Computed values

Task: estimate the r²SCAN result for La4Pd3Si [Pmm2].
Answer: cell volume V (8 atoms) 208.0 Å³

Task: estimate the HSE12s result for Ga7P2Bi4Sb [R3m].
Answer: cell volume V (hexagonal axes) 1174 Å³, number of formula units Z 3 and volume per atom 27.96 Å³

Q: What does PBEsol give for AuAg2Sn [P-6m2]?
A: The cell volume V (Z = 1) is 75.26 Å³ and the volume per atom is 18.81 Å³.

Q: What does r2SCAN+rVV10 give for W2Te3 [P2_1/m]?
A: The cell volume V (Z = 2) is 252.6 Å³.

Task: estimate the PET-MAD-S 1.6 (machine-learned potential) result for TiVSi2 [Immm].
Answer: cell volume V (8 atoms) 108.8 Å³

Task: estimate the r²SCAN result for Pd2CuSi4 [R-3m].
Answer: cell volume V (hexagonal axes, Z = 3) 317.9 Å³

Q: What does r²SCAN give for Mo2GaB [P6_3/mmc]?
A: The cell volume V (8 atoms) is 108.2 Å³.

Q: What does PBEsol give for Li3AsO4 [Pmn2_1]?
A: The cell volume V (16 atoms) is 166.6 Å³ and the volume per atom is 10.41 Å³.

Q: What does PBEsol give for beta-FeP4?
A: The cell volume V (40 atoms) is 567.5 Å³ and the volume per atom is 14.19 Å³.

Task: estimate the r²SCAN result for cubic MgZrF6.
Answer: cell volume V (32 atoms) 507.8 Å³

Task: estimate the HSE03 result for La2Ni4Sb2CN [C2/m].
Answer: cell volume V (Z = 2) 329.5 Å³

Task: estimate the AM05 result for Li2TaNbS6 [R3].
Answer: cell volume V (hexagonal axes) 578.5 Å³ and number of formula units Z 3

Q: What does PBEsol give for half-Heusler GdPdBi?
A: The cell volume V (12 atoms) is 296.0 Å³ and the volume per atom is 24.67 Å³.

Q: What does r2SCAN+U give for CsMnVO4 [R-3m]?
A: The cell volume V (hexagonal axes, 42 atoms) is 856.0 Å³ and the volume per atom is 20.38 Å³.

Task: estimate the r²SCAN result for spinel Ag2MoO4.
Answer: cell volume V (56 atoms) 803.6 Å³

Task: estimate the PET-OMat-S (machine-learned potential) result for PtNi2CuAl2 [P4mm].
Answer: cell volume V 75.77 Å³ and number of formula units Z 1

Task: estimate the r2SCAN+rVV10 result for Mg3P2 [R-3c].
Answer: cell volume V (hexagonal axes, Z = 6) 617.7 Å³

Q: What does r²SCAN give for Zr3TaC4 [R-3m]?
A: The cell volume V (hexagonal axes, 24 atoms) is 300.5 Å³.

Q: What does r²SCAN give for LaAg2AlS4 [I222]?
A: The cell volume V is 346.1 Å³ and the number of formula units Z is 2.

Q: What does r²SCAN give for W13Mn3 [Amm2]?
A: The cell volume V (32 atoms) is 491.2 Å³ and the volume per atom is 15.35 Å³.

Task: estimate the WC result for Pt2Si [Pnma].
Answer: cell volume V (12 atoms) 174.9 Å³ and volume per atom 14.57 Å³

Q: What does r²SCAN give for HfRu2Cu [P4/mmm]?
A: The cell volume V is 58.27 Å³ and the number of atoms in the cell is 4.

Task: estimate the LDA result for LaAgPbSb [P4/nmm].
Answer: cell volume V (8 atoms) 205.1 Å³

Task: estimate the r²SCAN result for Mn3FeSe6 [R3].
Answer: cell volume V (hexagonal axes) 618.0 Å³ and number of atoms in the cell 30